DFT results

Compound  Space group  Theory  Remark  Result
BaMnP2O7  P-1, no. 2  r²SCAN+U  -  volume of the conventional unit cell 292.6 Å³; number of atoms in the cell 22; volume per atom 13.30 Å³
L10 MnPd  P4/mmm, no. 123  GGA-PBEsol  -  cell volume V 27.93 Å³; number of atoms in the cell 2; volume per atom 13.96 Å³
tantalum iron phosphide TaFe2P2  P-3m1, no. 164  SevenNet-l3i5 (machine-learned potential)  -  volume of the unit cell (5 atoms) 66.95 Å³
Sr8AgN4  R-3m  PET-OMAD-S (machine-learned potential)  -  cell volume V (hexagonal axes) 1109 Å³; number of formula units Z 3
Ti2Mn3Fe intermetallic  P6_3/mmc, no. 194  r²SCAN  -  volume of the conventional unit cell (12 atoms) 158.2 Å³
hafnium titanium oxide Hf3TiO8  P-4m2, no. 115  GGA-PBEsol  -  unit cell volume (12 atoms) 127.3 Å³
Cs6OTe2  Fm-3m, no. 225  LAK  -  unit cell volume 1582 Å³; number of formula units Z 4
rock-salt HfN  Fm-3m  GGA-PBE  doubtful  cell volume (8 atoms) 93.25 Å³
C10H10Cl2O3  P2_1, no. 4  r²SCAN+rVV10  -  unit cell volume 500.0 Å³; number of atoms in the cell 50; volume per atom 10.00 Å³
cubic perovskite BiAlO3  Pm-3m  GGA-PBE  -  cell volume V (5 atoms) 54.33 Å³
In7GaP5Sb3  R3m, no. 160  HSEsol  -  unit-cell volume (hexagonal axes) 1318 Å³; number of atoms in the cell 48
Mg4LaY  F-43m  HSE03  -  cell volume V 655.4 Å³; number of atoms in the cell 24
cadmium zinc selenide CdZnSe2  P3m1, no. 156  PET-OMAD-S (machine-learned potential)  -  volume of the unit cell 100.8 Å³; number of formula units Z 1
hafnium zirconium titanium oxide HfZrTi2O8  P2, no. 3  GGA-PBE  -  volume of the conventional unit cell 156.2 Å³; number of atoms in the cell 12
SrYB2O6  R-3, no. 148  HSE  -  unit cell volume (hexagonal axes, 30 atoms) 400.7 Å³
yttrium palladium aluminum silicide Y3PdAl3Si2  P-62m, no. 189  r²SCAN  -  unit cell volume 174.5 Å³; number of formula units Z 1; volume per atom 19.39 Å³
RbKBrI  P4/mmm, no. 123  GGA-PBE  -  unit cell volume 180.3 Å³; number of atoms in the cell 4
Zr2Br5Cl  Amm2, no. 38  HSE06+D3(BJ)  -  conventional cell volume 462.6 Å³; number of formula units Z 2
Hg2Ge2P3As  C2, no. 5  DFT-LDA  -  unit cell volume (16 atoms) 360.6 Å³
HfB2O5  P21/c  BEEF-vdW  -  unit cell volume (32 atoms) 279.0 Å³
magnesium cadmium zinc selenide MgCd3Zn2Se6  Cm, no. 8  PET-OMat-S (machine-learned potential)  -  unit cell volume (24 atoms) 654.1 Å³
InSnTe2  P4/mmm  LAK  -  conventional cell volume 135.8 Å³; number of formula units Z 1
titanium niobium hydride Ti2NbH2  I4/mmm, no. 139  r²SCAN  -  unit-cell volume 112.3 Å³; number of formula units Z 2
YCo2Cu3 intermetallic  P6/mmm, no. 191  r²SCAN  -  unit-cell volume (Z = 3) 255.2 Å³
chalcopyrite AgInS2  -  HSEsol  -  conventional cell volume (16 atoms) 381.6 Å³
rubidium scandium telluride RbScTe2  R-3m, no. 166  PET-MAD-S 1.6 (machine-learned potential)  -  volume of the unit cell (hexagonal axes, 12 atoms) 410.2 Å³; volume per atom 34.18 Å³
La4Si4O13  P-1, no. 2  r²SCAN  -  volume of the unit cell 585.1 Å³; number of formula units Z 2; volume per atom 13.93 Å³
CaZnGeAs2  P-6m2, no. 187  r²SCAN+rVV10  -  volume of the unit cell 248.8 Å³; number of formula units Z 2
CaNi2F6  P-31m  r²SCAN+U  -  conventional cell volume 114.3 Å³; number of atoms in the cell 9
Ta3Cd intermetallic  Cmmm, no. 65  r²SCAN  -  unit-cell volume (8 atoms) 148.4 Å³; volume per atom 18.55 Å³
copper gallium sulfide CuGaS2  Pmm2, no. 25  SevenNet-0+D3(BJ) (machine-learned potential)  -  cell volume 73.32 Å³; number of formula units Z 1
vanadium hafnium tantalum oxide VHfTaO6  P4_2nm, no. 102  PET-OMat-S (machine-learned potential)  -  cell volume V (Z = 2) 214.8 Å³